Computed values

Within r²SCAN, Y3Rh3Zn (Cmcm, orthorhombic) is found to have an energy above the convex hull of 25 meV atom⁻¹, a cohesive energy of 5.11 eV per atom, a D(E_F) of 0.60 per eV per atom, an unrenormalized Sommerfeld coefficient γ_0 of 9.94 mJ/(mol K²) and a calculated density of 7.50 g/cc. Ni3Si4 (R-3m, rhombohedral) was studied in r²SCAN, where its energy above the convex hull equals 48 meV atom⁻¹, its cohesive energy equals 5.04 eV per atom, its D(E_F) equals 0.30 per eV per atom, its unrenormalized Sommerfeld coefficient γ_0 equals 4.97 mJ/(mol K²) and its calculated density equals 5.36 g/cc.